Computed values

Q: What does PET-OMat-S+D3(BJ) (machine-learned potential) give for Zr<sub>2</sub>N<sub>2</sub>ClBr [R3m, No. 160]?
A: The volume of the conventional unit cell (hexagonal axes) is 321.0 Å³ and the number of atoms in the cell is 18.

Task: estimate the PET-MAD-S 1.6+D3(BJ) (machine-learned potential) result for Ga2PAs [P3m1].
Answer: cell volume V 84.68 Å³ and number of formula units Z 1